Calculated properties

Experiment gives unstrained AgGaSe2 (I-42d) a band gap of 1.8 eV. When silver gallium selenide (space group P-4m2, #115) (+2.4% uniaxial deformation along [110]) is calculated with GW (G0W0@r2SCAN), the calculated E$_{g}$^dir is 0.776 eV.